First-principles data

| Compound | Space group | Theory | Calculated onset above band gap [eV] | Onset of direct absorption at 10 per μm [eV] | Direct absorption at 589 nm [per μm] | Efficiency of an ideal solar cell 0.5 μm thick by direct absorption [%] |
|---|---|---|---|---|---|---|
| Li3PdIn2O6 | C2/m | r2SCAN shifted to the HSE06 gap | 0.16 | 2.61 | 1.7 | 11.3 |
| NiLaI | P3̄m1 | r2SCAN shifted to the HSE06 gap + spin-orbit coupling | 0.10 | 0.51 | 28 | 5.9 |